At the r2SCAN+SOC level, C4H14N12O2 in P21/c shows a SOC-induced valence-band spin splitting of 0.00 meV, a linear spin-splitting coefficient for holes of 0.00 eV Å, a spin splitting ΔCB of 0.00 meV and a conduction band spin splitting parameter αc of 0.00 eV Å.

At the r2SCAN+SOC level, Rb2CdThS4 in P2/m shows a SOC-induced valence-band spin splitting of 0.00 meV, a linear spin-splitting coefficient for holes of 0.00 eV Å, a spin splitting ΔCB of 0.00 meV and a conduction band spin splitting parameter αc of 0.00 eV Å.

At the r2SCAN+SOC level, CsYCr₂O₈ (cesium yttrium chromium oxide) in P3̄m1 shows a SOC-induced valence-band spin splitting of 0.00 meV, a linear spin-splitting coefficient for holes of 0.00 eV Å, a spin splitting ΔCB of 0.00 meV and a conduction band spin splitting parameter αc of 0.00 eV Å.

At the r2SCAN+SOC level, Mg₁₄CdZnO₁₆ (magnesium cadmium zinc oxide) in P4/mmm shows a SOC-induced valence-band spin splitting of 0.00 meV, a linear spin-splitting coefficient for holes of 0.00 eV Å, a spin splitting ΔCB of 0.00 meV and a conduction band spin splitting parameter αc of 0.00 eV Å.

At the r2SCAN+SOC level, C12H9ClFNO3 in P-1 shows a SOC-induced valence-band spin splitting of 0.00 meV, a linear spin-splitting coefficient for holes of 0.00 eV Å, a spin splitting ΔCB of 0.00 meV and a conduction band spin splitting parameter αc of 0.00 eV Å.

At the r2SCAN+SOC level, CsH₂PO₃ (cesium dihydrogen phosphite) in P2₁/c shows a SOC-induced valence-band spin splitting of 0.00 meV, a linear spin-splitting coefficient for holes of 0.00 eV Å, a spin splitting ΔCB of 0.00 meV and a conduction band spin splitting parameter αc of 0.00 eV Å.

According to r2SCAN+SOC, CsRbPb₂Sb₂ (cesium rubidium lead antimonide) in P3m1 has a SOC-induced valence-band spin splitting of 230 meV and a spin splitting ΔCB of 360 meV.

According to r2SCAN+SOC, the Ba-Mg-Bi compound Ba₂Mg₂Bi₃ in C2/m has a SOC-induced valence-band spin splitting of 0.00 meV, a linear spin-splitting coefficient for holes of 0.00 eV Å, a spin splitting ΔCB of 0.00 meV and a conduction band spin splitting parameter αc of 0.00 eV Å.

According to r2SCAN+SOC, Cs₃K₃HgF₈ (cesium potassium mercury fluoride) in R3̄m has a SOC-induced valence-band spin splitting of 0.00 meV, a linear spin-splitting coefficient for holes of 0.00 eV Å, a spin splitting ΔCB of 0.00 meV and a conduction band spin splitting parameter αc of 0.00 eV Å.

According to r2SCAN+SOC, Ba4 F1 K1 O14 Ti5 in P4/mmm has a SOC-induced valence-band spin splitting of 0.00 meV, a linear spin-splitting coefficient for holes of 0.00 eV Å, a spin splitting ΔCB of 0.00 meV and a conduction band spin splitting parameter αc of 0.00 eV Å.

According to r2SCAN+SOC, Li2SrGeS4 in I-42m has a SOC-induced valence-band spin splitting of 0.00 meV and a spin splitting ΔCB of 0.00 meV.

According to r2SCAN+SOC, Li2PbThSe4 in P2/m has a SOC-induced valence-band spin splitting of 0.00 meV, a linear spin-splitting coefficient for holes of 0.00 eV Å, a spin splitting ΔCB of 0.00 meV and a conduction band spin splitting parameter αc of 0.00 eV Å.

According to r2SCAN+SOC, Sr(NH3)2Br2 in C2/m has a SOC-induced valence-band spin splitting of 0.00 meV, a linear spin-splitting coefficient for holes of 0.00 eV Å, a spin splitting ΔCB of 0.00 meV and a conduction band spin splitting parameter αc of 0.00 eV Å.

According to r2SCAN+SOC, CsLiBr₂ (cesium lithium bromide) in P4/nmm has a SOC-induced valence-band spin splitting of 0.00 meV, a linear spin-splitting coefficient for holes of 0.00 eV Å, a spin splitting ΔCB of 0.00 meV and a conduction band spin splitting parameter αc of 0.00 eV Å.

At the r2SCAN+SOC level, Li₆PbI₈ (lithium lead iodide) in Fm3̄m shows a SOC-induced valence-band spin splitting of 0.00 meV, a linear spin-splitting coefficient for holes of 0.00 eV Å, a spin splitting ΔCB of 0.00 meV and a conduction band spin splitting parameter αc of 0.00 eV Å.

At the r2SCAN+SOC level, K1 Rb1 S1 Se2 Si1 in C2/m shows a SOC-induced valence-band spin splitting of 0.00 meV, a linear spin-splitting coefficient for holes of 0.00 eV Å, a spin splitting ΔCB of 0.00 meV and a conduction band spin splitting parameter αc of 0.00 eV Å.

At the r2SCAN+SOC level, α-cesium bifluoride in I4/mcm shows a SOC-induced valence-band spin splitting of 0.00 meV, a linear spin-splitting coefficient for holes of 0.00 eV Å, a spin splitting ΔCB of 0.00 meV and a conduction band spin splitting parameter αc of 0.00 eV Å.

According to r2SCAN+SOC, In1 Si1 Te3 in C2/m has a SOC-induced valence-band spin splitting of 0.00 meV, a linear spin-splitting coefficient for holes of 0.00 eV Å, a spin splitting ΔCB of 0.00 meV and a conduction band spin splitting parameter αc of 0.00 eV Å.

At the r2SCAN+SOC level, Cl9 Ge2 Pb1 Rb3 in P3̄m1 shows a SOC-induced valence-band spin splitting of 0.00 meV, a linear spin-splitting coefficient for holes of 0.00 eV Å, a ΔSO (conduction band) of 0.82 eV, a spin splitting ΔCB of 0.00 meV and a conduction band spin splitting parameter αc of 0.00 eV Å.

At the r2SCAN+SOC level, H4 K1 Li1 N2 in Pnma shows a SOC-induced valence-band spin splitting of 0.00 meV, a linear spin-splitting coefficient for holes of 0.00 eV Å, a spin splitting ΔCB of 0.00 meV and a conduction band spin splitting parameter αc of 0.00 eV Å.

According to r2SCAN+SOC, Na₅CoH₈ (sodium cobalt hydride) in Cmmm has a SOC-induced valence-band spin splitting of 0.00 meV, a linear spin-splitting coefficient for holes of 0.00 eV Å, a spin splitting ΔCB of 0.00 meV and a conduction band spin splitting parameter αc of 0.00 eV Å.

At the r2SCAN+SOC level, Cs2 Ge1 H4 in P2₁/m shows a SOC-induced valence-band spin splitting of 0.00 meV, a linear spin-splitting coefficient for holes of 0.00 eV Å, a spin splitting ΔCB of 0.00 meV and a conduction band spin splitting parameter αc of 0.00 eV Å.

At the r2SCAN+SOC level, Ga1 O4 Si1 Tl1 in P6₃ shows a SOC-induced valence-band spin splitting of 2 meV, a spin splitting ΔCB of 0.00 meV and a conduction band spin splitting parameter αc of 0.06 eV Å.

According to r2SCAN+SOC, BSe (boron monoselenide) in P3̄m1 has a SOC-induced valence-band spin splitting of 0.00 meV, a linear spin-splitting coefficient for holes of 0.00 eV Å, a spin splitting ΔCB of 0.00 meV and a conduction band spin splitting parameter αc of 0.00 eV Å.

According to r2SCAN+SOC, Rb2Tl2ZnF6 in C2/m has a SOC-induced valence-band spin splitting of 0.00 meV, a linear spin-splitting coefficient for holes of 0.00 eV Å, a spin splitting ΔCB of 0.00 meV and a conduction band spin splitting parameter αc of 0.00 eV Å.

At the r2SCAN+SOC level, N1 S1 Sb1 in P2₁/c shows a SOC-induced valence-band spin splitting of 0.00 meV, a linear spin-splitting coefficient for holes of 0.00 eV Å, a spin splitting ΔCB of 0.00 meV and a conduction band spin splitting parameter αc of 0.00 eV Å.

According to r2SCAN+SOC, Li₄CeO₄ (lithium cerium oxide) in Cmcm has a SOC-induced valence-band spin splitting of 0.00 meV, a linear spin-splitting coefficient for holes of 0.00 eV Å, a spin splitting ΔCB of 0.00 meV and a conduction band spin splitting parameter αc of 0.00 eV Å.

According to r2SCAN+SOC, BaSe₂O₅ (barium diselenite) in P2₁/c has a SOC-induced valence-band spin splitting of 0.00 meV, a linear spin-splitting coefficient for holes of 0.00 eV Å, a spin splitting ΔCB of 0.00 meV and a conduction band spin splitting parameter αc of 0.00 eV Å.

According to r2SCAN+SOC, CuI in P-3m1 has a SOC-induced valence-band spin splitting of 0.00 meV, a linear spin-splitting coefficient for holes of 0.00 eV Å, a spin splitting ΔCB of 0.00 meV and a conduction band spin splitting parameter αc of 0.00 eV Å.

At the r2SCAN+SOC level, Ba₂ScV₃O₁₁ (barium scandium vanadium oxide) in P2₁/c shows a SOC-induced valence-band spin splitting of 0.00 meV, a linear spin-splitting coefficient for holes of 0.00 eV Å, a spin splitting ΔCB of 0.00 meV and a conduction band spin splitting parameter αc of 0.00 eV Å.

According to r2SCAN+SOC, C16H13ClN2O3 in Cc has a SOC-induced valence-band spin splitting of 0.00 meV and a spin splitting ΔCB of 0.00 meV.

At the r2SCAN+SOC level, Ag₈SnSe₆ (silver tin selenide) in Pmn2₁ shows a SOC-induced valence-band spin splitting of 71 meV, a linear spin-splitting coefficient for holes of 0.63 eV Å, a spin splitting ΔCB of 0.00 meV and a conduction band spin splitting parameter αc of 0.18 eV Å.